Simulation summary

According to PET-OMat-S (machine-learned potential), AlCu (R-3m) has a cell volume V (hexagonal axes, Z = 3) of 81.66 Å³ and a volume per atom of 13.61 Å³.
According to rev-vdW-DF2, Pb₂SBr₂ (R-3m, No. 166) has a cell volume (hexagonal axes) of 472.0 Å³, a number of formula units Z of 3 and a volume per atom of 31.47 Å³.